At the r2SCAN level, trigonal GdLi₂KN₂ (P-3m1, no. 164) shows a cell volume (6 atoms) of 84.78 Å³.
According to r2SCAN+rVV10, rhombohedral Bi₃InCs₂ (R3m, no. 160) has a unit cell volume (hexagonal axes) of 670.3 Å³ and a number of atoms in the cell of 18.
According to r2SCAN+rVV10, monoclinic FeCoS₄ (P2₁/c, no. 14) has a unit cell volume of 161.6 Å³ and a number of atoms in the cell of 12.
At the Stillinger-Weber (force field) level, orthorhombic Zn₂HgSSe₂ (Imm2, no. 44) shows a cell volume V of 282.5 Å³ and a number of formula units Z of 2.
At the r2SCAN level, monoclinic IrCoSb₂Te₂ (P2₁, no. 4) shows a volume of the unit cell of 256.8 Å³ and a number of atoms in the cell of 12.
According to r2SCAN, orthorhombic SrTeF₆ (P2₁2₁2₁, no. 19) has a cell volume V of 514.6 Å³, a number of atoms in the cell of 32 and a volume per atom of 16.08 Å³.
According to HSE06, trigonal Y₂CF₂ (P-3m1, no. 164) has a conventional cell volume (Z = 1) of 73.55 Å³ and a volume per atom of 14.71 Å³.
At the RPBE level, orthorhombic Zr₂SrBaO₆ (Amm2, no. 38) shows a unit cell volume of 303.2 Å³ and a number of formula units Z of 2.
At the PET-OMat-S+D3(BJ) (machine-learned potential) level, Ga4AlP2As3 (R3m) shows a volume of the conventional unit cell (hexagonal axes, 30 atoms) of 653.5 Å³.
At the r2SCAN level, rhombohedral Rh₂ReMoTi₂C₃ (R3m, no. 160) shows a cell volume V (hexagonal axes, 27 atoms) of 312.7 Å³ and a volume per atom of 11.58 Å³.
According to r2SCAN+rVV10, orthorhombic NiCoB₂ (Pmn2₁, no. 31) has a unit cell volume of 61.62 Å³ and a number of formula units Z of 2.
According to LDA, fcc iridium has a conventional cell volume (4 atoms) of 55.90 Å³.
At the PBEsol level, tetragonal PbNbCa₂O₆ (P4/mmm, no. 123) shows a unit cell volume of 142.4 Å³, a number of atoms in the cell of 10 and a volume per atom of 14.24 Å³.
At the PBEsol level, monoclinic AgLa₂P₂O (C2/m, no. 12) shows a volume of the unit cell of 488.4 Å³, a number of formula units Z of 4 and a volume per atom of 20.35 Å³.
At the PBE+U level, hexagonal GdMg₃P₂As (P6₃/mmc, no. 194) shows a volume of the conventional unit cell of 327.7 Å³ and a number of formula units Z of 2.
According to r2SCAN+rVV10, monoclinic Be₂RbCN₃ (C2, no. 5) has a volume of the unit cell of 198.8 Å³ and a number of formula units Z of 2.